DFT-r2SCAN gives Ni2PtAl3 (P-3m1) an ε2 at 3 eV excluding the intraband (Drude) term of 12 and an ε2 at 5 eV excluding the intraband (Drude) term of 8.2.
DFT-PBEsol predicts that Ba2LaSbO6 (Fm-3m) (in the unit cell of Ba2HoSbO6) has a lowest optical-branch frequency at the BZ center (negative for an imaginary mode) of -153.9 cm-1.
DFT-r2SCAN gives TiTa2Ir (Ama2) a density of states at the Fermi energy of 0.63 per eV per atom.
sX-LDA predicts that Bi2Te3 (R3m) (remark: doubtful: it includes the strain energy of another functional's geometry) has a total energy with respect to the R-3m structure of 19.33 meV/atom.
DFT-r2SCAN gives Ca2LaVN4 (Pmn21) an energy separation between the two highest valence bands of 0.06 eV.
DFT-HSE06 predicts that the point defect O_P in ZnSnAsP (I212121) has a trap level Et − Ev (+/−) of 0.75 eV and a trap depth Ec − Et (+/−) of 0.39 eV.
DFT-r2SCAN predicts that Sn3Ge8Si (P3m1) (applied [11-20]–[0001] shear of +6.75%) has a nearest-neighbor distance averaged over all atoms of 2.491 Å, a minimum first-shell distance around Sn of 2.572 Å and a first-shell Sn bond distance (max.) of 2.664 Å.
DFT-r2SCAN predicts that Y2IrCu3Ge4 (P-4m2) has an unscreened plasma frequency of 4.46 eV, an RMS Fermi velocity of 6.30 ×10⁵ m/s, an interconnect figure of merit ρλ of 16.6 ×10⁻¹⁶ Ω m², a minimum plasma frequency of 4.07 eV, a Drude plasma energy (maximum over directions) of 4.65 eV and a resistivity–mean free path product along the best axis of 15.4 ×10⁻¹⁶ Ω m².
DFT-r2SCAN predicts that NiIrZn2 (P4/mmm) has an electron-phonon resistivity at 300 K of 4.7 μΩ-cm.
In experiments on BN (hexagonal, P63/mmc) at ambient pressure, the electron mobility is 50 cm²/(V s). PBEsol on HSE06 bands + SOC gives h-boron nitride (P63/mmc) (at 2 gigapascals) (remark: doubtful) an electron mobility parallel to c at 300 K of 5.392 cm²/(V s).
DFT-r2SCAN predicts that ScNi12Sn3 (P4/mmm) has a total spin magnetic moment with spin-orbit coupling of 0.81 μB per formula unit.
DFT-PBEsol gives Cs2CaMn2Te4 (C2/m) (remark: not the ground state) a magnetic moment of 1.11 Bohr magnetons per atom.
DFT-r2SCAN gives TaCrRh6 (P4/mmm) a bulk modulus B of 258 GPa.
DFT-r2SCAN gives Ba3In2WO9 (Immm) a main component Vzz of the EFG tensor at W of 2.68 ×10²¹ V/m² and an EFG asymmetry parameter η at the W site of 0.30.
r2SCAN+D4 gives Hg3S2O7 (P1) a cell volume per atom of 18.1 Å³/atom.
DFT-r2SCAN predicts that LaAg10Zn2 (Fmmm) has a magnitude of the Zn quadrupole coupling constant of 5.61 MHz and a maximum zinc nuclear quadrupole resonance (NQR) frequency of 1.68 MHz.
PET-OMat-S (machine-learned potential) gives AgCuMnSiTe4 (I-4) an elastic tensor component C44 of 22.76 GPa, a Poisson's ratio (Voigt–Reuss–Hill average) of 0.336, a polycrystalline longitudinal sound velocity of 3.534 km/s, a transverse elastic wave velocity in the polycrystal of 1.756 km/s and a Debye temperature from elastic constants of 190.4 K.
DFT-r2SCAN gives a (100) slab of natrolite (Na2Al2Si3O10·2H2O) (outermost layer a half layer of O, subsurface SiOH, a half layer of O and O) a specific surface energy of 1.09 J m-2.
r2SCAN+U predicts that the (100) surface of Sr4Mn3O10 (Cmce) (ending in half a plane of O over 2 O and Sr4Mn3O4) has an energy of occupied surface states above the valence band maximum of 0.91 eV, an unoccupied surface-state depth (Ec − Ess) of 0.37 eV and an average surface stress (fxx + fyy)/2 (positive in tension) of 0.2 N/m.
r2SCAN+rVV10 gives C26H28CoN6O8 (P-1) a Curie–Weiss temperature of -0.087 K.
Eliashberg theory (on r2SCAN's linear response, with PBEsol's spin-orbit correction) gives Zr6ZnTe2 (P-62m) a γ (r2SCAN, with SOC correction if any) of 10.57 mJ/(mol K²), an anisotropic Eliashberg Tc (r2SCAN, with any spin-orbit correction) of 0.0 K, a λep of 0.29, a superconducting critical temperature Tc from the isotropic Eliashberg equations of 0.0 K, a λ⟨ω²⟩ (r2SCAN, with any SOC correction) of 88 meV² and a r2SCAN logarithmically averaged phonon energy ħω_log, with the spin-orbit coupling correction if any of 15.6 meV.
mBJ predicts that Mg6GeO8 (Fm-3m) has an electron effective mass m* of 0.46 mₑ.
DFT-r2SCAN predicts that Ir-193 Mossbauer data on Ir2Cu3Zn4 (C2/m) has a δIS (Ir, rel. to Ir metal) of -0.36 mm/s.
r2SCAN with HSE06 band edges gives the silicon (111)/Y3Si5 interface, with Bi segregated at the interface (remark: this method failed its lab check) an n-type Schottky barrier height of 0.04 eV and a p-type Schottky barrier height of 1.07 eV.